Simulation summary

Q: What does r2SCAN+U+rVV10 give for Tl3Co2F7 (space group #5)?
A: The unit cell volume is 366.0 Å³ and the number of formula units Z is 2.

Task: estimate the r²SCAN result for Cu2ZnSnTe3Se (space group P1).
Answer: volume of the unit cell 217.6 Å³, number of atoms in the cell 8 and volume per atom 27.20 Å³

Task: estimate the r²SCAN result for Pd2Te (space group #62).
Answer: cell volume (12 atoms) 228.5 Å³

Q: What does PBEsol give for Ca2Al4Se3S5 (space group #1)?
A: The cell volume V (14 atoms) is 314.1 Å³ and the volume per atom is 22.44 Å³.

Q: What does r²SCAN give for CaLaRhCu (space group #38)?
A: The unit cell volume is 187.8 Å³, the number of atoms in the cell is 8 and the volume per atom is 23.47 Å³.

Task: estimate the r2SCAN+rVV10 result for ordered CoI0.75Br2.25 (space group #155).
Answer: unit cell volume (hexagonal axes, 48 atoms) 1556 Å³

Task: estimate the MACE-MPA-0 (machine-learned potential) result for SnSb2O6 (space group #15).
Answer: cell volume V 489.6 Å³ and number of atoms in the cell 36

Task: estimate the SevenNet-0 (machine-learned potential) result for BaFeSbO6 (space group #149).
Answer: unit cell volume 140.3 Å³ and number of formula units Z 1

Task: estimate the SevenNet-0 (machine-learned potential) result for SrHOI (space group P63mc).
Answer: volume of the conventional unit cell 187.7 Å³ and number of formula units Z 2

Task: estimate the r²SCAN result for Mn2Ru3Ga (space group #65).
Answer: unit cell volume 160.6 Å³, number of atoms in the cell 12 and volume per atom 13.38 Å³

Task: estimate the HSE06 result for Zn4Sn3SiP8 (space group #5).
Answer: cell volume 697.1 Å³ and number of formula units Z 2

Task: estimate the PBE result for Pd.
Answer: unit cell volume (4 atoms) 61.82 Å³

Q: What does rSCAN give for InGa3Sb2 (space group #164)?
A: The cell volume is 144.1 Å³ and the number of formula units Z is 1.

Q: What does PET-OMAD-S (machine-learned potential) give for Cs2CuAlI6 (space group Fm-3m)?
A: The volume of the conventional unit cell is 1407 Å³, the number of atoms in the cell is 40 and the volume per atom is 35.17 Å³.

Task: estimate the LDA result for GaAlAs2 (space group R-3m).
Answer: unit cell volume (hexagonal axes) 217.8 Å³ and number of atoms in the cell 12

Task: estimate the r²SCAN result for CsLiRhF6 (space group #149).
Answer: unit cell volume (9 atoms) 157.7 Å³ and volume per atom 17.52 Å³